PBEsol+DMFT run on tetragonal Ta2Nb2GeSi [P4mm, tetragonal] finished: Sommerfeld coefficient γ = 7.380 mJ/(mol K²)
PBEsol+DMFT run on tetragonal Fe3CoAl2In2 [P4mm, tetragonal], 2 + 2 superlattice finished: Sommerfeld coefficient γ = 128.88 mJ/(mol K²)
r²SCAN run on Au7Sb3 [Immm] finished: distance to the convex hull = 56 meV/atom, crystal binding energy relative to isolated atoms = 3.13 eV/atom, electronic DOS g(EF) = 0.38 per eV per atom, Sommerfeld parameter γ from the bare DOS at EF = 8.9 mJ/(mol K²), crystal density = 13.27 g/cc, spin-orbit-corrected formation energy per atom = 0.033 eV/atom
r²SCAN run on Rb [I4/mmm] finished: distance to the convex hull = 0.0 meV/atom, crystal binding energy relative to isolated atoms = 0.75 eV/atom, electronic DOS g(EF) = 0.84 per eV per atom, Sommerfeld parameter γ from the bare DOS at EF = 1.98 mJ/(mol K²), crystal density = 1.50 g/cc [expt.: Rb (Im-3m): cohesive energy 86 kJ/mol (heat of sublimation), Sommerfeld coefficient 2.41 mJ/(mol K²) (low-temperature calorimetry); Rb (cubic, Im-3m): density 1.53 g/cm³]
r²SCAN run on cubic Y4FeGa12 [Im-3m, cubic] finished: Cv (T = 50 K) = 141 J/(mol K), Cv (T = 100 K) = 299 J/(mol K), Cv (T = 200 K) = 386 J/(mol K), Cv (T = 298 K) = 406 J/(mol K), Cv (T = 600 K) = 420 J/(mol K), Cv (T = 1000 K) = 422 J/(mol K)
r²SCAN run on monoclinic HoMoO4Cl [C2/m, monoclinic] finished: lattice vibrational entropy at 50 K = 17.5 J/(mol K), lattice vibrational entropy at 100 K = 55.3 J/(mol K), lattice vibrational entropy at 200 K = 123.2 J/(mol K), lattice vibrational entropy at 298 K = 174.3 J/(mol K), lattice vibrational entropy at 600 K = 280.0 J/(mol K), lattice vibrational entropy at 1000 K = 364.7 J/(mol K)
r²SCAN run on tetragonal Hf2NbIn [P4/mmm, tetragonal] finished: distance to the convex hull = 0.0 meV/atom, crystal binding energy relative to isolated atoms = 5.57 eV/atom, electronic DOS g(EF) = 0.83 per eV per atom, Sommerfeld parameter γ from the bare DOS at EF = 7.80 mJ/(mol K²), crystal density = 11.22 g/cc, spin-orbit-corrected formation energy per atom = -0.186 eV/atom
r²SCAN run on tetragonal ScPd4Ag3 [I4/mmm, tetragonal] finished: distance to the convex hull = 62 meV/atom, crystal binding energy relative to isolated atoms = 4.04 eV/atom, electronic DOS g(EF) = 0.36 per eV per atom, Sommerfeld parameter γ from the bare DOS at EF = 6.80 mJ/(mol K²), crystal density = 10.17 g/cc